First-principles data

1. LaYPd2 in P4/mmm: PBEsol+DMFT max. long-lived d moment (PM state) 0.017 Bohr magnetons, maximum equal-time d-shell moment 0.736 Bohr magnetons, effective mass enhancement 1.006
2. BiTe2 in C2/m, mobile electrons: HSE06 + spin-orbit coupling Seebeck coefficient at 600 K and a carrier concentration of 1e+18 cm⁻³ -64 uV/K, Seebeck coefficient at 600 K and a carrier concentration of 1e+19 cm⁻³ -199 uV/K, Seebeck coefficient at 600 K and a carrier concentration of 1e+20 cm⁻³ -133 uV/K, Seebeck coefficient at 600 K and a carrier concentration of 1e+21 cm⁻³ -44 uV/K
3. Y4SnBiN in Cmcm: r2SCAN+rVV10 principal EFG component Vzz at the Sn site -4.20 ×10²¹ V/m², asymmetry parameter η of the Sn EFG tensor 0.06, principal EFG component Vzz at the Bi site -8.46 ×10²¹ V/m², asymmetry parameter η of the Bi EFG tensor 0.13, unsigned quadrupole coupling constant (QCC) of Bi 86.3 MHz, highest nuclear quadrupole resonance frequency of bismuth 14.4 MHz
4. PtSnO4 in P2/m: r2SCAN meta-GGA stiffness coefficient c11 228 GPa, stiffness coefficient c12 123 GPa, stiffness coefficient c13 216 GPa, stiffness coefficient c22 497 GPa, stiffness coefficient c23 158 GPa, stiffness coefficient c33 284 GPa
5. Ag3ZnGa3 in P63/m: r2SCAN meta-GGA avg. Bader charge (Ag) -0.16 e, avg. Bader charge (Zn) 0.25 e, avg. Bader charge (Ga) 0.08 e
6. Cu2GaBSe4 in I-4: r2SCAN meta-GGA asymmetry parameter η of the Se EFG tensor 0.99
7. MgSb2O4 in P42/mbc, magnesium-site lithium, Δμ at the growth limit of lowest defect ΔHf: r2SCAN with HSE06 band edges (remark: further charges may be stable) ΔHf (EF = E_VBM + Eg/2) 0.84 eV
8. Al3NO3 glass, nitrogen-site carbon: HSE06 hybrid DFT (remark: this method missed its lab check in oxides; a learned potential made the glass) SD of vertical charge transition level from E_VBM across defect sites (q: +2 → +1) 0.67 eV, SD of vertical charge transition level from E_VBM across defect sites (q: 0 → -1) 0.37 eV, SD of vertical charge transition level from E_VBM across defect sites (q: -1 → 0) 0.35 eV